Task: estimate the r²SCAN result for Au4Zn8Ga (space group Pmm2).
Answer: CIELAB lightness 88, CIELAB a* -1, b* 6 and chroma in the CIE L*a*b* colour space 6

Task: estimate the r²SCAN+U result for KMg4Mn6O15 (space group Im-3m).
Answer: CIELAB lightness 38, CIELAB a* 0.00, b* -14 and chroma in the CIE L*a*b* colour space 14

Q: What does r²SCAN give for TiMn2Co5 (space group I4/mmm)?
A: The CIELAB lightness is 78, the CIELAB a* is 3, the b* is -3 and the chroma in the CIE L*a*b* colour space is 5.

Task: estimate the r²SCAN result for Zr6GeAs3P2 (space group C2/m).
Answer: CIELAB lightness 73, CIELAB a* 2, b* -1 and chroma in the CIE L*a*b* colour space 2

Q: What does r²SCAN give for Co2Ni5Ir (space group Immm)?
A: The CIELAB lightness is 87, the CIELAB a* is -1, the b* is 3 and the chroma in the CIE L*a*b* colour space is 3.

Q: What does r²SCAN give for Ag3ZnAl6 (space group P-3m1)?
A: The CIELAB lightness is 93, the CIELAB a* is 0.00, the b* is 0.00 and the chroma in the CIE L*a*b* colour space is 0.00.

Q: What does r²SCAN+rVV10 give for ZrTeS (space group P6_3mc)?
A: The CIELAB lightness is 68, the CIELAB a* is 9, the b* is 16 and the chroma in the CIE L*a*b* colour space is 18.

Q: What does r²SCAN give for La2HfRh4As3 (space group P-4m2)?
A: The CIELAB lightness is 73, the CIELAB a* is 4, the b* is -2 and the chroma in the CIE L*a*b* colour space is 5.

Q: What does r²SCAN give for Ag7Zn5 (space group C2/m)?
A: The CIELAB lightness is 89, the CIELAB a* is 3, the b* is 3 and the chroma in the CIE L*a*b* colour space is 4.

Task: estimate the r²SCAN result for TiRhCu (space group C2/c).
Answer: CIELAB lightness 79, CIELAB a* 0.00, b* -1 and chroma in the CIE L*a*b* colour space 1

Q: What does r²SCAN give for BaSrAuSi3 (space group Fmmm)?
A: The CIELAB lightness is 71, the CIELAB a* is -3, the b* is 0.00 and the chroma in the CIE L*a*b* colour space is 3.

Q: What does r²SCAN+rVV10 give for Sn4Se3S2 (space group C2/m)?
A: The CIELAB lightness is 73, the CIELAB a* is -4, the b* is -6 and the chroma in the CIE L*a*b* colour space is 8.

Q: What does r²SCAN give for Ni4Zn3Al (space group P4/mmm)?
A: The CIELAB lightness is 79, the CIELAB a* is 0.00, the b* is 16 and the chroma in the CIE L*a*b* colour space is 16.

Q: What does r²SCAN give for Ba2Au7Sb (space group P-4m2)?
A: The CIELAB lightness is 78, the CIELAB a* is 1, the b* is 5 and the chroma in the CIE L*a*b* colour space is 5.

Task: estimate the r²SCAN result for Ti3NbC2 (space group R-3m).
Answer: CIELAB lightness 76, CIELAB a* 0.00, b* 6 and chroma in the CIE L*a*b* colour space 6

Task: estimate the r²SCAN result for Ti6Ir2In (space group C2/m).
Answer: CIELAB lightness 79, CIELAB a* -1, b* 4 and chroma in the CIE L*a*b* colour space 4